CdI2-type FeBr2 (P-3m1) was studied in DFT-LDA, where its volume of the unit cell (3 atoms) equals 67.37 Å³.